First-principles data

compound, symmetry, system, functional, result
cristobalite-like GeSe2, I-42d, selenium monovacancy (V_{Se}), r²SCAN+rVV10 with HSE06 band edges, full width at half maximum of the emission band at 300 K for hole capture at charge -1 0.32 eV
BeScAlTiO6, P212121, temperature: 300, Boltzmann equation in r²SCAN, "average lattice thermal conductivity at 300 K (r2SCAN) 9.1 W/m-K; worst-direction phonon thermal conductivity k_ph at 300 K (Boltzmann transport, r2SCAN) 8.33 W/m-K; ratio of maximum to minimum directional lattice thermal conductivity at 300 K from the Boltzmann transport equation with the r2SCAN functional 1.15; mean phonon Γ/ω at 300 K (r2SCAN BTE) 1.37 %; fraction of the phonon thermal conductivity carried by interband tunneling at 300 K (r2SCAN BTE) 8.89 %"
FeB-type HfB, Pnma, -, r²SCAN+rVV10, B_0 207 GPa
HfPd8, I4/mmm, -, DFT-r2SCAN, ω_p 5.06 eV; RMS Fermi velocity 4.31 ×10⁵ m/s; ρ_0λ product 10.3 ×10⁻¹⁶ Ω m²; minimum plasma frequency 4.91 eV; largest principal plasma frequency 5.13 eV; resistivity–mean free path product along the best axis 9.80 ×10⁻¹⁶ Ω m²